First-principles data

Formula & Space group & Method & Result \\
\hline
Sr3GeH2 & Cmcm & r2SCAN+rVV10 & unit cell volume (Z = 4) 601.4 Å³ \\
Ga4PAs3 & Amm2 & GFN1-xTB (tight binding) & volume of the unit cell 377.9 Å³; number of formula units Z 2 \\
KAuTe2 & P2/c & HSEsol & conventional cell volume (Z = 2) 297.3 Å³ \\
Sn2GeTe3Se & Cm & HISS+SOC & unit cell volume 421.2 Å³; number of atoms in the cell 14; volume per atom 30.09 Å³ \\
Cs2Rb2HgP2 & R-3m & r2SCAN+rVV10 & conventional cell volume (hexagonal axes) 869.4 Å³; number of atoms in the cell 21 \\
Pb2VO4 & I4/mmm & r²SCAN & unit cell volume (14 atoms) 195.3 Å³; volume per atom 13.95 Å³ \\
Nb2Hf2S7Te & Pm & rVV10 & unit cell volume (12 atoms) 268.6 Å³; volume per atom 22.38 Å³ \\
AuBi & P63/mmc & PET-OMat-S (machine-learned potential) & unit cell volume (4 atoms) 105.1 Å³ \\
C3H9ISn & P21/m & PET-OMat-S+D3(BJ) (machine-learned potential) & volume of the conventional unit cell 375.1 Å³; number of formula units Z 2 \\
Pb3Si5 & C222 & PBEsol & cell volume V 342.4 Å³; number of atoms in the cell 16 \\
Ta4CO & P-3m1 & r²SCAN & cell volume (6 atoms) 82.08 Å³ \\
CaZnFe4O8 & R3m & PET-OMat-S (machine-learned potential) & volume of the conventional unit cell (hexagonal axes) 494.2 Å³; number of formula units Z 3 \\
Sc3GaO6 & R3 & LDA & unit-cell volume (hexagonal axes) 322.5 Å³; number of atoms in the cell 30 \\
SrCa2Pd & Pnma & r²SCAN & unit-cell volume 541.4 Å³; number of formula units Z 4 \\
YHfRe3Os & P63mc & r²SCAN & unit cell volume (12 atoms) 211.4 Å³; volume per atom 17.62 Å³ \\
HfTi2S3Se3 & Cm & r2SCAN+D3(BJ) & unit cell volume 387.6 Å³; number of formula units Z 2 \\
B19 MoPt & - & r2SCAN-L & unit cell volume 61.56 Å³; number of formula units Z 2 \\
V2TaNbC4 & P2/m & r²SCAN & cell volume 80.76 Å³; number of formula units Z 1 \\
Cd2MgBeS2Se2 & Pm & OFR2 & cell volume V (8 atoms) 183.0 Å³ \\
HgZnS2 & Pmn21 & r²SCAN & unit cell volume 179.9 Å³; number of formula units Z 2 \\
BAlIn2N3P & Amm2 & PBEsol & cell volume (16 atoms) 211.9 Å³ \\
In4N3Sb & Pmm2 & r²SCAN & unit cell volume (Z = 1) 153.3 Å³ \\
C8H11ClOPtS & P-1 & r2SCAN+rVV10 & cell volume V 489.4 Å³; number of atoms in the cell 46 \\
Cd6S4TeSe & Cm & PBEsol & unit-cell volume (24 atoms) 639.3 Å³ \\